DFT results

Task: estimate the r2SCAN result for Li2CrInO4 (space group C2/m).
Answer: cell volume 158.8 Å³ and number of atoms in the cell 16

Q: What does r2SCAN+rVV10 give for Ba2RhIrGe2 (space group P-4m2)?
A: The cell volume (Z = 1) is 169.3 Å³.